DFT results

When B2 TiRu (+0.5% biaxial strain in the (001) plane) is calculated with PBEsol, the phonon-limited basal-plane resistivity at 300 K is 5.285 uOhm cm, the ρ_c (phonon-limited, 300 K) is 5.270 uOhm cm, the λ_ep is 0.140 and the conduction-electron mean free path at 300 K is 33.68 nm.